BaP$_8$ in P$\bar{1}$, 300 K by r²SCAN => frequency at 50% cumulative lattice thermal conductivity 40 cm⁻¹, frequency at 90% cumulative lattice thermal conductivity 134 cm⁻¹
HgZn$_3$S$_4$ in Pmn2$_1$, conduction electrons by r²SCAN + SOC => 300 K Seebeck coefficient when doped to 1e+18 carriers per cubic centimeter -274 uV/K, 300 K Seebeck coefficient when doped to 1e+19 carriers per cubic centimeter -108 uV/K, 300 K Seebeck coefficient when doped to 1e+20 carriers per cubic centimeter -29 uV/K